Simulation summary

Ta5Ru3 (P4/mmm)
functional: DFT-PBEsol
remark: doubtful: the average over energy may be far from the value at the Fermi level itself, and can even change the other way
density of states N(E) averaged over approximately E_F ± 0.2 eV: 1.070 states/eV per atom

TiTa4 (R-3m), -1.2% biaxial strain in the (0001) plane
functional: PBEsol+DMFT
largest screened d-shell local moment in the paramagnetic phase: 0.246 μ_B
largest unscreened (instantaneous) d-shell local moment: 1.621 μ_B
QP mass enhancement: 1.067

SrBiMn₂ScO₃ (I4mm, No. 107)
functional: DFT-r2SCAN
energy gain of the most stable altermagnetic configuration over the lowest non-altermagnetic one: -2.9 meV per magnetic atom

Ba₂LuWO₆ (R3̄m, No. 166)
functional: r2SCAN+U
principal component of the electric field gradient at the barium site: -2.78 ×10²¹ V/m²
quadrupole asymmetry parameter for barium: 0.00
abs(C_Q) for Ba: 15.9 MHz
maximum barium nuclear quadrupole resonance (NQR) frequency: 7.95 MHz
principal component of the electric field gradient at the lutetium site: -0.91 ×10²¹ V/m²
quadrupole asymmetry parameter for lutetium: 0.02

Pd7GaGe2 (I4/mmm)
functional: DFT-r2SCAN
real permittivity ε′ at 633 nm: -9.0
imaginary permittivity ε″ at 633 nm: 20

Ag₂BeGeO₄ (I4̄, No. 82)
functional: r2SCAN shifted to the HSE06 gap
ordinary index n_o at 589 nm (E ⊥ c): 2.06
c-axis refractive index at 589 nm: 2.04

AlBiO4 (P3121)
functional: r2SCAN+D4
E_f: -1.66 eV atom⁻¹

Co₂ZnGa (I4/mmm, No. 139)
functional: DFT-r2SCAN
Co 3d PDOS at E_F (states/eV/Co atom): 0.90
Zn 3d PDOS at E_F (states/eV/Zn atom): 0.030
Ga 4s PDOS at E_F (states/eV/Ga atom): 0.018
Ga 4p PDOS at E_F (states/eV/Ga atom): 0.14

chlorogermane (GeH₃Cl) (Cmc2₁, No. 36)
functional: r2SCAN+rVV10
electron DOS mass m_de: 0.89 m_0
effective density of states for electrons at T = 300 K: 2.1e+19 cm^-3
E_CB2 − E_CB1: 1.36 eV
hole effective mass: 1.5 m_0
hole DOS effective mass: 2.4 m_0
valence band effective density of states N_v at 300 K: 9.4e+19 cm^-3

Zr₂CuGa₂ (C2/m, No. 12)
functional: DFT-r2SCAN
real permittivity ε′ at 633 nm: 0.86
imaginary permittivity ε″ at 633 nm: 16

AuAsTe₄ (C2/m, No. 12), -0.75% uniaxial strain parallel to [100]
functional: DFT-r2SCAN
density of states N(E) averaged over approximately E_F ± 0.2 eV: 0.473 states/eV per atom
E_strain: 0.186 meV/atom
tension-positive uniaxial stress: -0.302 GPa

CrB-type HfAl
functional: DFT-r2SCAN
V/N: 18.8 Å3/atom

Ba₂GeSe₄ (Pnma, No. 62)
functional: r2SCAN+rVV10
theoretical bandgap energy: 1.76 eV

BaOsF₆ (R3̄m, No. 166), strontium-for-barium substitution (Sr_Ba), 1 in every 4 substituted
functional: DFT-HSE06
theoretical highest occupied to lowest unoccupied eigenvalue gap: 2.180 eV
total magnetization of the cell: 8 μ_B
maximum local spin moment: 1.251 μ_B

KP₄N₇ (Pnma, No. 62), at 300 kelvin
functional: DFT-r2SCAN
force from third-order IFCs as % of that from second-order IFCs at classical thermal displacements: 12
percentage of the inverse lifetime of heat-carrying phonons due to four-phonon collisions: 11
tunnelling contribution as a percentage of thermal conductivity: 6

Pt₂TeS₆ (P3̄1m, No. 162)
functional: r2SCAN+rVV10
principal component of the electric field gradient at the tellurium site: 11.9 ×10²¹ V/m²
quadrupole asymmetry parameter for tellurium: 0.00
principal component of the electric field gradient at the sulfur site: 5.29 ×10²¹ V/m²
quadrupole asymmetry parameter for sulfur: 0.69
abs(C_Q) for S: 8.88 MHz
maximum sulfur nuclear quadrupole resonance (NQR) frequency: 4.78 MHz

Ca₄MgSi₂N₆ (Fddd, No. 70), silicon vacancy (V_Si)
functional: DFT-HSE06
(2+/+) double donor level above the valence band: 1.24 eV
(2+/+) double donor level below the conduction band: 2.41 eV
(+/0) donor level above the valence band: 1.64 eV
donor ionization energy (+/0): 2.00 eV
acceptor ionization energy (0/−): 2.12 eV
(0/−) acceptor level below the conduction band: 1.53 eV

gamma-barium pentafluoroaluminate (P2₁, No. 4), hole transport
functional: r2SCAN with spin–orbit coupling
remark: The holes are so heavy that they may hop rather than move in bands, which the calculation assumes
maximum S²σ/τ at 300 K: 6.6 ×10¹⁰ W/(m K² s)
maximum S²σ/τ at 600 K: 9.1 ×10¹⁰ W/(m K² s)
maximum S²σ/τ at 900 K: 11 ×10¹⁰ W/(m K² s)

Y8BTe4S3 (R-3m)
functional: r2SCAN+rVV10
principal component of the electric field gradient at the boron site: -0.06 ×10²¹ V/m²
quadrupole asymmetry parameter for boron: 0.00
abs(C_Q) for B: 0.057 MHz
maximum boron nuclear quadrupole resonance (NQR) frequency: 0.029 MHz
principal component of the electric field gradient at the sulfur site: -0.69 ×10²¹ V/m²
quadrupole asymmetry parameter for sulfur: 0.85

NbV2Mo (P4/mmm)
functional: DFT-r2SCAN
mass per unit volume: 8.03 g/cm3

NaGeSb (P3m1)
functional: DFT-HSE06
theoretical direct band gap: 1.041 eV
directionally averaged hole effective mass (harmonic mean): 0.318 m_0

La₂CrSbO₇ (Imma, No. 74), at 600 kelvin
functional: r2SCAN+U
50% thermal conductivity accumulation frequency at 100 nm grain size: 74 1/cm
90% thermal conductivity accumulation frequency at 100 nm grain size: 278 1/cm

PrSn3, (111) film, about 8 Å thick, with In for the outermost Sn
functional: DFT-PBEsol
spin polarisation near the Fermi level: 62.24 %
maximum local spin moment: 2.182 μ_B

LaFBrI (R3m, No. 160)
functional: DD-PBE0
theoretical bandgap energy: 4.91 eV

BaAgSb (P6₃/mmc, No. 194), at 300 kelvin
functional: r2SCAN+rVV10
a-axis lattice thermal conductivity: 3.5 W m-1 K-1
κ_lat (b axis): 3.5 W m-1 K-1
lattice thermal conductivity κ_l in the c direction: 2.6 W m-1 K-1

Zr₃RhPd₂Al₃ (P6̄2m, No. 189)
functional: DFT-r2SCAN
number of electrons in occupied 4d states per Zr atom: 2.9
centroid of the occupied Zr 4d PDOS (E_F = 0): -2.31 eV
number of electrons in occupied 4d states per Rh atom: 8.5
centroid of the occupied Rh 4d PDOS (E_F = 0): -3.03 eV
number of electrons in occupied 4d states per Pd atom: 9.1
centroid of the occupied Pd 4d PDOS (E_F = 0): -4.12 eV

C6H8MnO4S2 (P21212)
functional: r2SCAN+rVV10
principal component of the electric field gradient at the manganese site: -3.11 ×10²¹ V/m²
quadrupole asymmetry parameter for manganese: 0.34
abs(C_Q) for Mn: 24.8 MHz
maximum manganese nuclear quadrupole resonance (NQR) frequency: 7.29 MHz
principal component of the electric field gradient at the sulfur site: -22.9 ×10²¹ V/m²
quadrupole asymmetry parameter for sulfur: 0.73

Cs2H6TeO6Cl2 (P21/c)
functional: DFT-r2SCAN
principal component of the electric field gradient at the chlorine site: -1.96 ×10²¹ V/m²
quadrupole asymmetry parameter for chlorine: 0.61
abs(C_Q) for Cl: 3.88 MHz
maximum chlorine nuclear quadrupole resonance (NQR) frequency: 2.05 MHz

Cr₂SnV₃(PO₄)₆ (P1, No. 1)
functional: r2SCAN+U
number of electrons in occupied 3d states per Cr atom: 4.2
centroid of the occupied Cr 3d PDOS (E_F = 0): -3.13 eV
number of electrons in occupied 5s states per Sn atom: 0.6
centroid of the occupied Sn 5s PDOS (E_F = 0): -10.71 eV
number of electrons in occupied 5p states per Sn atom: 0.9
centroid of the occupied Sn 5p PDOS (E_F = 0): -8.18 eV

Ti4In5Al (P4/m)
functional: DFT-r2SCAN
ρλ product along the least favorable axis: 40.8 ×10⁻¹⁶ Ω m²

C8H2Cl4O4 (C2/m)
functional: r2SCAN+rVV10
directionally averaged hole effective mass (harmonic mean): 4.108 m_0

HfZrO4 (Pc), Sr on Hf's site next to Y on Hf's site, an ordered alloy
functional: PBE0
remark: the host may rearrange around Sr_Hf–Y_Hf(+1); the host may rearrange around Sr_Hf(+1)
complex binding energy for (Sr_Hf-Y_Hf) (q = +1) formed from Sr_Hf (q = +1) + Y_Hf (q = 0) (> 0 is attractive): 0.41 eV